Simulation summary

Calculations on SnSiO4 (F-43m) with HSE yield a unit cell volume of 530.3 Å³, a number of formula units Z of 4 and a volume per atom of 22.10 Å³. Calculations on PtCu2 (P-3m1) with GGA-PBEsol yield a unit cell volume (Z = 1) of 38.47 Å³ and a volume per atom of 12.82 Å³. With HSE, we obtain for LaNi4Ga (Cmmm) a unit cell volume of 175.2 Å³ and a number of atoms in the cell of 12. Calculations on Sc2Co5NiB4 (Cmmm) with r²SCAN yield a unit cell volume of 241.4 Å³ and a number of atoms in the cell of 24. With SOGGA, we obtain for Ca2ScTaO6 (P4/mmm) a unit cell volume of 127.7 Å³ and a number of atoms in the cell of 10. With RPBE, we obtain for Ru (ruthenium) a unit cell volume (2 atoms) of 28.00 Å³ and a volume per atom of 14.00 Å³. With GGA-PBEsol, we obtain for Mg4Sc3TiRh4Pt4 (P-42m) a unit cell volume of 248.8 Å³ and a number of formula units Z of 1. With GGA-PBEsol, we obtain for La2Zn2AsSbO2 (P4mm) a unit cell volume (Z = 1) of 155.9 Å³. Calculations on GdO2 (P4_2/mnm) with PBEsol+U yield a unit cell volume (Z = 2) of 96.28 Å³. With optPBE-vdW, we obtain for Pd2InAl2 (C2/m) a unit cell volume of 180.8 Å³, a number of atoms in the cell of 10 and a volume per atom of 18.08 Å³. Calculations on CdSnMg2O4 (Pmm2) with rev-vdW-DF2 yield a unit cell volume (Z = 1) of 133.3 Å³. With r2SCAN+D4, we obtain for Cd4Br3Cl5 (Pm) a unit cell volume of 321.4 Å³ and a number of formula units Z of 1. Calculations on Pt2Te (P6_3/mmc) with rev-vdW-DF2 yield a unit cell volume (6 atoms) of 121.0 Å³ and a volume per atom of 20.16 Å³. With MACE-MPA-0 (machine-learned potential), we obtain for CaCd2ZnO4 (Imma) a unit cell volume of 411.7 Å³ and a number of formula units Z of 4. Calculations on NaCdGaTe3 (Cm) with GGA-PBEsol yield a unit cell volume of 411.4 Å³ and a number of atoms in the cell of 12. With vdW-DF3-opt2, we obtain for CrGa12 (Im-3) a unit cell volume (Z = 2) of 434.0 Å³. With r2SCAN0, we obtain for PbZr15O32 (P1) a unit cell volume of 536.6 Å³, a number of formula units Z of 1 and a volume per atom of 11.18 Å³. With r²SCAN, we obtain for Ti6BP2 (P-62m) a unit cell volume of 125.7 Å³, a number of formula units Z of 1 and a volume per atom of 13.96 Å³. Calculations on TiPd2Ag (Fm-3m) with PET-OMAD-S (machine-learned potential) yield a unit cell volume of 244.8 Å³, a number of formula units Z of 4 and a volume per atom of 15.30 Å³. Calculations on Ti2TaCd (Fm-3m) with GGA-PBEsol yield a unit cell volume (Z = 4) of 274.1 Å³ and a volume per atom of 17.13 Å³. Calculations on Ga4Se3Te3 (P2/m) with DFT-LDA yield a unit cell volume of 238.2 Å³, a number of formula units Z of 1 and a volume per atom of 23.82 Å³. Calculations on LaCo2As2 (Fmmm) with SevenNet-0 (machine-learned potential) yield a unit cell volume (Z = 4) of 348.8 Å³. With r2SCAN+rVV10, we obtain for C24H40N2O12 (P-1) a unit cell volume of 645.1 Å³ and a number of atoms in the cell of 78. Calculations on CaMoO4 (calcium molybdate) (Cmcm) with DFT-LDA yield a unit cell volume (Z = 4) of 326.4 Å³. With rev-vdW-DF2, we obtain for Li2HfS3 (P2_1/m) a unit cell volume (12 atoms) of 211.3 Å³ and a volume per atom of 17.61 Å³. Calculations on HgS (P63mc) with CHGNet 0.3.0+D3(BJ) (machine-learned potential) yield a unit cell volume of 310.8 Å³, a number of atoms in the cell of 12 and a volume per atom of 25.90 Å³. Calculations on Sc2Co4BCSi2 (Amm2) with HSE yield a unit cell volume (20 atoms) of 223.7 Å³. With HSE, we obtain for Cu2CdGeTe4 (I-42m) a unit cell volume of 462.4 Å³, a number of formula units Z of 2 and a volume per atom of 28.90 Å³. Calculations on Nb2Mo3Si10 (Fmmm) with PET-OMat-S (machine-learned potential) yield a unit cell volume (Z = 4) of 843.9 Å³. Calculations on YCu4Al8 (I4/mmm) with SevenNet-l3i5 (machine-learned potential) yield a unit cell volume of 398.4 Å³ and a number of formula units Z of 2. Calculations on Zn3S2Te (R3) with Stillinger-Weber (force field) yield a unit cell volume (hexagonal axes, 36 atoms) of 825.2 Å³. With SevenNet-l3i5 (machine-learned potential), we obtain for LaCoAl4Ge2 (R-3m) a unit cell volume (hexagonal axes) of 477.3 Å³, a number of formula units Z of 3 and a volume per atom of 19.89 Å³.